interface between BO0.91N0.39 and Si by r2SCAN with hybrid band edges (remark: a learned potential made the glass; this method failed its lab check) -> CBO (BO0.91N0.39 relative to Si) 3.81 eV, VBO (Si relative to BO0.91N0.39) 3.181 eV
monolayer GaSe on Pt3Sn(111) by r2SCAN+rVV10 with HSE06 band edges (remark: this method failed a lab check: a barrier's change between two contacts, against spectra) -> Schottky barrier Φn 0.936 eV, Schottky barrier Φp 2.052 eV